Calculated properties

Task: estimate the DFT-LDA result for tetragonal CdSc2S4 in I-4.
Answer: cell volume V (14 atoms) 337.7 Å³

Q: What does HISS give for YIr in P63/mmc (remark: doubtful: it relaxed to a cell whose proportions differ from the given one's by over 8%)?
A: The cell volume V is 89.19 Å³ and the number of atoms in the cell is 4.

Task: estimate the DFT (PBEsol) result for rhombohedral silver nitrate in R-3c.
Answer: cell volume V (hexagonal axes) 381.2 Å³ and number of atoms in the cell 30

Q: What does DFT-LDA give for monoclinic NbSnPt2S8 in P2/m (remark: doubtful: it relaxed to a cell whose proportions differ from the given one's by over 8%)?
A: The cell volume V (Z = 1) is 221.8 Å³.